Computed values

* Ge$_{2}$SiAs$_{3}$ in C2/m: r2SCAN+D4 magnetic moment 0.00 μB per formula unit
* V$_{3}$WS$_{6}$Te$_{2}$ in P3m1: DFT-r2SCAN (remark: another spin order may be lower) magnetic moment 2.88 μB per formula unit
* K2RuTaO6 in P4/mmm: DFT-HSE06 magnetic moment 0.00 μB per formula unit
* CaNi2Si in P63/mmc: DFT-r2SCAN magnetic moment 0.00 μB per formula unit
* Be$_{2}$MgS$_{3}$ in Cc: DFT-r2SCAN magnetic moment 0.00 μB per formula unit
* Ba8Sn2Ge in C2/m: DFT-r2SCAN magnetic moment 3.83 μB per formula unit
* Zr2Te3 in R-3: r2SCAN+rVV10 magnetic moment 0.00 μB per formula unit
* RuLiO$_{2}$ in Pnnm: DFT-r2SCAN (remark: the magnetic order is undecided) magnetic moment 0.25 μB per formula unit